{"formula": "tetragonal scandium titanium zinc nitride (ScTi2ZnN)", "sg": "P4/mmm", "xc": "DFT (r2SCAN)", "mean-field critical temperature [K]": 71}
{"formula": "BaCu2Ge2O7", "sg": "Pnma", "xc": "DFT (r2SCAN)", "mean-field critical temperature [K]": 189, "Curie–Weiss temperature [K]": -173, "magnon energy bandwidth [meV]": 117, "maximum magnon propagation speed [km s⁻¹]": 59}
{"formula": "rhombohedral manganese disulfate", "sg": "R3", "xc": "r2SCAN+U", "mean-field critical temperature [K]": 75, "Curie–Weiss temperature [K]": 56}